First-principles data

With G₀W₀@r2SCAN (with r2SCAN's spin-orbit coupling added), we obtain for BaIrTlH6 (F-43m) a calculated least direct gap by G0W0 with spin-orbit coupling of 3.27 eV and a calculated excess of the least direct gap over the band gap by G0W0 with spin-orbit coupling of 0.04 eV.

With r2SCAN+rVV10, we obtain for Tl2Au2ThTe4 (C2/m) a volume of 30.3 Å³/atom.

Calculations on zinc-blende gallium(III) phosphide (110) (slab thickness = 9.6 Å) with DFT (PBEsol) yield a surface energy of 0.89 J/m2. Experiment gives it a surface energy of 1.9 J/m² (zinc-blende, (110) face).

With DFT (r2SCAN), we obtain for Cs2Li3CrTe4 (P2_1/m) a largest atomic moment of 3.27 μB, a magnetisation of 0.11 T and a lead of parallel spins over the best other order of 0.0 meV per magnetic atom.

Calculations on scheelite scandium orthophosphate with DFT (r2SCAN) yield a strongest infrared line between 770 and 1250 cm⁻¹ of 975 cm⁻¹, a share of the strongest infrared line between 770 and 1250 cm⁻¹ in the strength of all of 41 %, a strength of the strongest infrared line between 770 and 1250 cm⁻¹ of 2560 km/mol per formula unit and a strength per volume of all the infrared lines between 770 and 1250 cm⁻¹ of 58.75 km/mol per Å³.

Calculations on SrBiI (P4/nmm) with r2SCAN+rVV10 yield a density of 6.68 g/cm³, an energy above competing phases of -35 meV/atom, a cohesive energy of 3.35 eV/atom and a states at Fermi level of 0.17 per eV per atom.

With DFT (PBEsol), we obtain for hexagonal lithium phosphide (P6_3/mmc) a calculated band gap of 0.62 eV.

Calculations on Co2SnSe3S (Cm) (transition: Néel) with r2SCAN linear response yield a Curie-Weiss temperature by linear response of -470 K, a magnon bandwidth by linear response of 92 meV and a magnon speed by linear response of 39.8 km/s.

Calculations on K2BeZnP2 (Pmmn) with hybrid DFT (HSE06) yield a formation energy of -0.50 eV/atom.

With DFT (PBE), we obtain for AuVO4 (P4_2/m) a formation energy of -1.38 eV/atom.

Calculations on CsCl-type HfOs with DFT-LDA (remark: doubtful) yield a mean Fermi velocity of 6.966 10⁵ m/s.

With DFT (PBE), we obtain for YFeH3 (Pm-3m) a formation energy of -0.41 eV/atom.